Simulation summary

- Pd-Pt-Bi compound Pd₄PtBi₂ (space group No. 12): r2SCAN meta-GGA elastic stiffness constant C11 169 GPa, elastic stiffness constant C12 112 GPa, elastic stiffness constant C13 109 GPa, elastic stiffness constant C22 142 GPa, elastic stiffness constant C23 117 GPa, elastic stiffness constant C33 163 GPa